Calculated properties

SnCrAgSe<sub>2</sub>S<sub>2</sub> (space group Imm2) (calculated at 600 K) was studied in DFT (r2SCAN), where its cubic anharmonicity of the forces at classical thermal amplitudes as a percentage of the harmonic term equals 26, its % of heat-carrying phonon scattering from 4ph processes equals 19 and its percentage contribution of tunneling to thermal conductivity equals 15.

Within DFT (r2SCAN), α-Pt<sub>3</sub>Nb (calculated at 600 K) is found to have a cubic anharmonicity of the forces at classical thermal amplitudes as a percentage of the harmonic term of 23, a % of heat-carrying phonon scattering from 4ph processes of 13 and a percentage contribution of tunneling to thermal conductivity of 8.

Within DFT (r2SCAN), tugtupite (AlBeNa<sub>4</sub>Si<sub>4</sub>O<sub>12</sub>Cl) (calculated at 300 K) is found to have a cubic anharmonicity of the forces at classical thermal amplitudes as a percentage of the harmonic term of 15, a % of heat-carrying phonon scattering from 4ph processes of 15 and a percentage contribution of tunneling to thermal conductivity of 14.

ScSrAsH<sub>2</sub> (space group Cmcm) (calculated at 300 K) was studied in DFT (r2SCAN), where its cubic anharmonicity of the forces at classical thermal amplitudes as a percentage of the harmonic term equals 19, its % of heat-carrying phonon scattering from 4ph processes equals 8 and its percentage contribution of tunneling to thermal conductivity equals 1.

CrGeSe<sub>3</sub> (space group R-3) (calculated at 300 K) was studied in r2SCAN+rVV10, where its cubic anharmonicity of the forces at classical thermal amplitudes as a percentage of the harmonic term equals 16, its % of heat-carrying phonon scattering from 4ph processes equals 3 and its percentage contribution of tunneling to thermal conductivity equals 1.

Al<sub>3</sub>Ca<sub>3</sub>N<sub>5</sub> (space group P-1) (calculated at 300 K) was studied in DFT (r2SCAN), where its cubic anharmonicity of the forces at classical thermal amplitudes as a percentage of the harmonic term equals 14, its % of heat-carrying phonon scattering from 4ph processes equals 11 and its percentage contribution of tunneling to thermal conductivity equals 11.

Within r2SCAN+rVV10, Sr<sub>5</sub>Sb<sub>3</sub>F (space group I4/mcm) (calculated at 600 K) is found to have a cubic anharmonicity of the forces at classical thermal amplitudes as a percentage of the harmonic term of 26, a % of heat-carrying phonon scattering from 4ph processes of 23 and a percentage contribution of tunneling to thermal conductivity of 39.

Within DFT (r2SCAN), chalcopyrite ZnSiAs2 (space group I-42d) (at 600 K) is found to have a cubic anharmonicity of the forces at classical thermal amplitudes as a percentage of the harmonic term of 23, a % of heat-carrying phonon scattering from 4ph processes of 17 and a percentage contribution of tunneling to thermal conductivity of 2.

Within r2SCAN+rVV10, alpha-UO<sub>4</sub>H<sub>2</sub> (calculated at 300 K) is found to have a cubic anharmonicity of the forces at classical thermal amplitudes as a percentage of the harmonic term of 17 and a % of heat-carrying phonon scattering from 4ph processes of 8.

Within r2SCAN+rVV10, CuSeO<sub>3</sub> (space group P2<sub>1</sub>/c) (calculated at 600 K) is found to have a cubic anharmonicity of the forces at classical thermal amplitudes as a percentage of the harmonic term of 23, a % of heat-carrying phonon scattering from 4ph processes of 14 and a percentage contribution of tunneling to thermal conductivity of 22.

Within DFT (r2SCAN), TaPrNaKO<sub>5</sub> (space group P4/nmm) (calculated at 300 K) is found to have a cubic anharmonicity of the forces at classical thermal amplitudes as a percentage of the harmonic term of 16, a % of heat-carrying phonon scattering from 4ph processes of 12 and a percentage contribution of tunneling to thermal conductivity of 12.

Cr<sub>2</sub>MnSe<sub>2</sub>S<sub>2</sub> (space group F-43m) (calculated at 600 K) was studied in DFT (r2SCAN), where its cubic anharmonicity of the forces at classical thermal amplitudes as a percentage of the harmonic term equals 24, its % of heat-carrying phonon scattering from 4ph processes equals 9 and its percentage contribution of tunneling to thermal conductivity equals 4.